Simulation summary

1. intermetallic Sc₃PtGa₂Al₃ (#189): DFT (r2SCAN) unit cell volume (9 atoms) 158.7 Å³
2. AgNiPS4 (P1): r2SCAN+rVV10 unit cell volume (Z = 9) 1198 Å³
3. Ti16Os3Cu3Te2 (C2/m): HSE06+D3 unit cell volume (Z = 2) 722.4 Å³
4. intermetallic Hf₄Al₃ (#191): DFT (r2SCAN) unit cell volume (7 atoms) 133.4 Å³, volume per atom 19.06 Å³